Computed values

compound, space group, theory, result
MgCdSn2P4 (magnesium cadmium tin phosphide), "I-4, tetragonal", r2SCAN+rVV10 and r2SCAN, elastic constant C11 91.9 GPa; elastic constant C12 52.5 GPa; elastic constant C13 54.1 GPa; elastic constant C33 88.9 GPa; elastic constant C44 41.4 GPa; elastic constant C66 39.4 GPa
Sc3CP, "Cmcm, orthorhombic", DFT-r2SCAN, elastic constant C11 243 GPa; elastic constant C12 63.0 GPa; elastic constant C13 58.9 GPa; elastic constant C22 155 GPa; elastic constant C23 83.6 GPa; elastic constant C33 233 GPa